Simulation summary

| compound | symmetry | method | result |
|---|---|---|---|
| MgHg2ZnSe4 (magnesium mercury zinc selenide) | R3m, rhombohedral | DFT (PBEsol) | unit cell volume (hexagonal axes) 637.6 Å³; number of formula units Z 3 |
| Ge2 La3 N3 O4 | Immm, orthorhombic | DFT (PBE) | volume of the conventional unit cell 311.8 Å³; number of formula units Z 2 |
| B2 RuAl | Pm-3m, cubic | LAK | unit cell volume 27.27 Å³; number of atoms in the cell 2 |
| LaSi2 (lanthanum silicide) | P4332, cubic | PET-OMat-S (machine-learned potential) | conventional cell volume 266.1 Å³; number of formula units Z 4 |